First-principles data

BaAg3Te3 (P63/m) was studied in r2SCAN+rVV10, where its ε1 at 633 nm equals 5.2 and its imaginary permittivity ε″ at 633 nm equals 0.36.